First-principles data

r2SCAN with HSE06 band edges predicts that the point defect V_Ta in natrotantite (Na₂Ta₄O₁₁) (on the 6b lattice site at 0, 0, 0) has a 0–0 transition energy for electron capture starting from charge state -1 of 2.75 eV, a reorganisation energy λ for electron capture by a centre of charge -1 of 1.54 eV, an average vibrational quantum for electron capture by a centre of charge -1 of 90 meV, a classical activation energy for non-radiative electron capture by a centre of charge -1 of 0.24 eV, an emission peak energy for radiative electron capture in charge state -1 of 1.22 eV and a free-to-bound emission linewidth at room temperature (electron capture in charge state -1) of 0.90 eV.

DFT-r2SCAN predicts that tetragonal calcium molybdate (P4/nbm) has a modulus of rigidity (G) of 40 GPa and a Young's modulus (Y) of 104 GPa. As measured, CaMoO4 (I41/a) has a shear modulus of 39.84 GPa (293 K, Hill average from single-crystal elastic constants) and a Young's modulus of 103 GPa.

DFT-PBEsol gives trigonal BaGeV₂O₈ (P3̄m1) a G_VRH of 35.57 GPa, an E_Hill of 92.86 GPa, an elastic modulus C11 of 163.2 GPa, an elastic modulus C12 of 81.38 GPa and an elastic modulus C13 of 40.68 GPa.

DFT-r2SCAN gives Ti2GaSi (Amm2) a number of electrons in occupied 3p states per Si atom of 3.0 and a centroid of the occupied Si 3p PDOS (EF = 0) of -3.39 eV.

HSE06 with r2SCAN's spin-orbit shift gives a bilayer with Cu₂WS₄ on top of PtSe₂ a computed band gap of PtSe₂ of 1.74 eV and a computed band gap of Cu₂WS₄ of 2.48 eV.

r2SCAN with HSE06 band edges predicts that the point defect Hᵢ in tetragonal KNaSmTaO₅ (P4/nmm) (optimal growth conditions for forming the defect) has a ΔEf(q = +1) with the Fermi energy at the VBM of -1.69 eV and a ΔEf(q = -1) with the Fermi energy at the VBM of 4.75 eV.

r2SCAN+rVV10 predicts that Ba6PdS5 (C2/m) (at 600 K) has an a-axis lattice thermal conductivity of a single 100 nm grain of 1.4 W m-1 K-1, a phonon thermal conductivity in the b direction inside one 100 nm grain of 1.3 W m-1 K-1 and a phonon thermal conductivity in the c direction inside one 100 nm grain of 1.4 W m-1 K-1.

HSE06 with spin–orbit coupling gives BaSb3 (C2/m) a 300 K undoped thermopower along the axis of third-highest σ of 1 uV/K, a 600 K undoped thermopower along the axis of third-highest σ of -28 uV/K and a 900 K undoped thermopower along the axis of third-highest σ of -55 uV/K.

HSE06 with spin–orbit coupling gives electrons in Ba2ZrGeO6 (Fm-3m) a peak relaxation-time-normalized power factor at room temperature of 18 ×10¹⁰ W/(m K² s), a peak relaxation-time-normalized power factor at 600 K of 52 ×10¹⁰ W/(m K² s) and a peak relaxation-time-normalized power factor at 900 K of 86 ×10¹⁰ W/(m K² s).

DFT-r2SCAN gives tetragonal AgAlGeO₄ (I4̄) (remark: signs depend on the cell's orientation) an optical-phonon contribution to the Pockels tensor element r13 of 2.27 pm/V, an optical-phonon contribution to the Pockels tensor element r51 of 1.04 pm/V, an optical-phonon contribution to the Pockels tensor element r63 of -0.32 pm/V and an optical-phonon contribution to the Pockels tensor element r41 of -0.31 pm/V.

DFT-r2SCAN predicts that rhombohedral BeZr₆Cl₁₂ (R3̄) has an incompressibility of 27 GPa.

DFT-r2SCAN predicts that orthorhombic Ca₂TaWN₅ (Cmc2₁) has a powder SHG coefficient of 11.9 pm/V, a largest second-harmonic generation d coefficient for all-parallel polarisations of 19.9 pm/V and a Miller coefficient of 0.056 pm/V.

DFT-r2SCAN predicts that monoclinic LaPdSi₃ (P2/m) has a g(EF) of 0.26 per eV per atom.

r2SCAN+rVV10 with HSE06 band edges gives a film of trigonal Ta₂C(0001) on monoclinic La₂Si₂O₇(011) (remark: this method failed a lab check: a barrier's change between two metals on one substrate) an electron Schottky barrier of 2.14 eV and a hole Schottky barrier of 4.81 eV.

r2SCAN+rVV10 predicts that monoclinic RhSbS₄ (C2/m) (at a temperature of 600 K) has an a-axis lattice thermal conductivity of a single 100 nm grain of 0.98 W m-1 K-1, a phonon thermal conductivity in the b direction inside one 100 nm grain of 12 W m-1 K-1 and a phonon thermal conductivity in the c direction inside one 100 nm grain of 10 W m-1 K-1.

DFT-r2SCAN predicts that orthorhombic Na₂LiAlP₂ (Cmce) (at a temperature of 300 K) has a frequency at 50% cumulative lattice thermal conductivity for 100 nm grains of 84 cm^-1 and a frequency at 90% cumulative lattice thermal conductivity for 100 nm grains of 225 cm^-1.

PET-MAD-S 1.6 (machine-learned potential) gives tetragonal BaMgPd₂Zn (I4̄m2) an elastic modulus C44 of 24.49 GPa, a VRH Poisson's ratio of 0.347, a longitudinal sound velocity vl (polycrystalline) of 3.594 km/s, a polycrystalline shear wave velocity of 1.740 km/s and an elastic-constant Debye temperature TD of 208.0 K.

DFT-HSE06 predicts that tetragonal PZT 50/50 (P4mm) has a computed E_gap of 3.01 eV.

r2SCAN+rVV10 gives orthorhombic LuO(NO₃) (Aem2) an in-plane conduction-band effective mass of 2.8 m₀, a density of states effective mass for electrons of 2.6 m₀, a CB effective density of states at room temperature of 1.1e+20 cm^-3, an energy difference between the first and second conduction bands of 0.31 eV, a hole eff. mass of 2.1 m₀ and an in-plane mh* of 1.5 m₀.

DFT-r2SCAN predicts that rhombohedral Ca₃Ni₂Zn₇ (R3̄m) has a reflectance at 450 nm of 65 %, a reflectance at 550 nm of 63 %, a reflectance at 633 nm of 62 % and a reflectance at 650 nm of 64 %.

DFT-PBEsol gives monoclinic TaVW₂ (P2/m) a lowest zone-center optical phonon frequency (negative if imaginary) of 141.6 cm^-1, an electron-phonon coupling constant λ of 0.386 and an electron MFP at room temperature of 9.207 nm.

r2SCAN+U+rVV10 predicts that triclinic KTl₂MnCl₆ (P1̄) has a saturation magnetic polarisation Js of 0.17 T.

r2SCAN+U gives trigonal SrMgVF₆ (P3̄1c) a root mean square atomic displacement (Sr, ∥ c, 298 K) of 0.082 Å, an rms vibrational amplitude of strontium in a direction perpendicular to c at 298 K of 0.099 Å, a root mean square atomic displacement (Mg, ∥ c, 298 K) of 0.106 Å, an rms vibrational amplitude of magnesium in a direction perpendicular to c at 298 K of 0.088 Å, a root mean square atomic displacement (V, ∥ c, 298 K) of 0.102 Å and an rms vibrational amplitude of vanadium in a direction perpendicular to c at 298 K of 0.084 Å.

r2SCAN+U+rVV10 gives tetragonal FeWO₄Cl (P4/nmm) a largest local spin moment inside an integration sphere of 3.94 μ_B.

DFT-HSE06 predicts that tetragonal Ni₆GaAs (P4/mmm) has a computed energy gap for one spin direction of 0.57 eV.

DFT-r2SCAN predicts that cubic Ti₂MnFe (Fm3̄m) has a volume-normalised absorption cross-section of a small spherical particle in water over 400–700 nm of 14 μm²/μm³ and a volume-normalised absorption cross-section of a small spherical particle in water over 700–1350 nm of 7.4 μm²/μm³.

DFT-r2SCAN predicts that monoclinic Sc₃IrSi₃ (C2/m) has a real part of the dielectric constant at a wavelength of 633 nm of 6.6 and an imaginary part of the relative permittivity at 633 nm of 14.

r2SCAN+U predicts that monoclinic Pr₂NiZrO₆ (P2₁/c) has a modulus of rigidity (G) of 71.6 GPa, a Young's modulus (Y) of 188 GPa, a negative ratio of transverse to axial strain of 0.31, a ρ of 6.74 g/cm³, a hydrostatic bulk modulus of 165 GPa and an elastic anisotropy index Aᵁ of 0.13.

DFT-r2SCAN predicts that rhombohedral Y₈NSe₄S₃ (R3̄m) has a resistivity–mean free path product along the worst axis of 39.7 ×10⁻¹⁶ Ω m².

r2SCAN with HSE06 band edges gives the point defect Snᵢ in foordite (tin niobate) (remark: further charges may be stable) a zero-phonon line energy E_ZPL for capture of a hole by the defect with charge +2 of 1.46 eV, an E_rel (h⁺ capture at q = +2) of 0.45 eV, an average vibrational quantum for hole capture by a center of charge +2 of 54 meV, a Huang–Rhys factor (lower bound) for hole capture in the +2 charge state of 8.3 and an emission peak energy for radiative hole capture in charge state +2 of 1.00 eV.

r2SCAN+rVV10 predicts that Rb8Br3Cl4 (C2/m) has a mean Rb Bader volume of 31.9 Å³, a mean Br Bader volume of 48.3 Å³ and a mean Cl Bader volume of 42.3 Å³.

DFT-PBEsol gives cubic Sr₂UMgO₆ (Fm3̄m) a V/N of 13.8 Å³/atom.